At the r²SCAN level, trigonal SbTe₂ in P-3m1 shows a spin polarization of the current (negative for minority spin) of 0.00 %, a lowest plasma frequency ω_p along any direction of 6.92 eV, a plasma frequency maximized over polarization directions of 8.09 eV, a resistivity × mean free path (ρλ) of 10.2 10⁻¹⁶ Ω m², a ρ_0λ along the optimal transport axis of 8.7 10⁻¹⁶ Ω m² and a ρ × λ (worst-case axis) of 11.1 10⁻¹⁶ Ω m².

According to r²SCAN, orthorhombic ZrP₂ in Pnma has a spin polarization of the current (negative for minority spin) of 0.00 %, a lowest plasma frequency ω_p along any direction of 1.58 eV, a plasma frequency maximized over polarization directions of 2.58 eV, a resistivity × mean free path (ρλ) of 54.0 10⁻¹⁶ Ω m², a ρ_0λ along the optimal transport axis of 39.1 10⁻¹⁶ Ω m² and a ρ × λ (worst-case axis) of 96.8 10⁻¹⁶ Ω m².

At the r2SCAN+rVV10 level, monoclinic Pb₂BiTe₂Se₂ in C2/m shows a spin polarization of the current (negative for minority spin) of 0.00 %, a √⟨v_F²⟩ of 4.47 10⁵ m/s, a lowest plasma frequency ω_p along any direction of 0.80 eV, a resistivity × mean free path (ρλ) of 49.2 10⁻¹⁶ Ω m², a ρ_0λ along the optimal transport axis of 33.4 10⁻¹⁶ Ω m² and a ρ × λ (worst-case axis) of 298.2 10⁻¹⁶ Ω m².

According to r²SCAN, Sc4Zr5 in R-3m has a spin polarization of the current (negative for minority spin) of 0.00 %, a lowest plasma frequency ω_p along any direction of 1.33 eV, a plasma frequency maximized over polarization directions of 3.28 eV, a resistivity × mean free path (ρλ) of 19.3 10⁻¹⁶ Ω m², a ρ_0λ along the optimal transport axis of 13.9 10⁻¹⁶ Ω m² and a ρ × λ (worst-case axis) of 82.0 10⁻¹⁶ Ω m².

According to r²SCAN, orthorhombic Sc₅Ge₄ in Pnma has a spin polarization of the current (negative for minority spin) of 0.00 %, a lowest plasma frequency ω_p along any direction of 1.26 eV, a plasma frequency maximized over polarization directions of 2.40 eV, a resistivity × mean free path (ρλ) of 33.8 10⁻¹⁶ Ω m², a ρ_0λ along the optimal transport axis of 24.8 10⁻¹⁶ Ω m² and a ρ × λ (worst-case axis) of 93.4 10⁻¹⁶ Ω m².

At the r2SCAN+rVV10 level, monoclinic Na₃Sn₄S₈ in C2/m shows a spin polarization of the current (negative for minority spin) of 0.00 %, a √⟨v_F²⟩ of 3.29 10⁵ m/s, a lowest plasma frequency ω_p along any direction of 1.42 eV, a resistivity × mean free path (ρλ) of 26.9 10⁻¹⁶ Ω m², a ρ_0λ along the optimal transport axis of 18.4 10⁻¹⁶ Ω m² and a ρ × λ (worst-case axis) of 80.6 10⁻¹⁶ Ω m².